Computed values

Q: What does r2SCAN+rVV10 give for Ta3SCl7 (Cm)?
A: The center-to-center distance between adjacent layers in the bulk is 6.05 Å and the shortest interlayer contact is 3.40 Å.

Q: What does r2SCAN+rVV10 give for C28H16Cu2FeN12 (P-1)?
A: The center-to-center distance between adjacent layers in the bulk is 12.92 Å and the shortest interlayer contact is 2.39 Å.